Simulation summary

Crystal  Space group  Case  Method  Result
NbReSSe3  #156  -  HSE06+D3(BJ)  largest spin moment on one atom 0.586 μB
Sr2RuFeO6  #12  neutral point defect V_Sr, 40-atom cell  r²SCAN+rVV10  net spin moment of the cell 30 μB; largest spin moment on one atom 3.910 μB
Ag4Te  #87  -  r²SCAN  resistivity times mean free path along worst axis 49.1 ×10⁻¹⁶ Ω m²
Ca2TiVO6  #12  -  r²SCAN+U  gap slope with pressure -8.7 meV/GPa; theoretical gap slope with log volume 1.66 eV; theoretical least direct gap slope with log volume 1.23 eV; log moment slope with log volume 0.51; hydrostatic bulk modulus 190 GPa
dehydrated dioptase (copper metasilicate)  -  at 300 K  r²SCAN  frequency below which heat is carried in 100 nm grains (50%) 74 cm-1; frequency below which heat is carried in 100 nm grains (90%) 218 cm-1
ScGa2/N-terminated diamond(001) Schottky contact  -  -  r²SCAN  interface energy 2.19 J/m²
ordered Sn0.125Si0.875  #121  at 1 GPa  PBEsol  volume 21 Å³/atom
LaCu3S3  P-31m  -  r²SCAN  electron Frohlich coupling 0.934; electron polaron binding 29 meV; electron polaron mass 0.99 m_e; hole Frohlich coupling 0.852; hole polaron binding 27 meV; hole polaron mass 0.91 m_e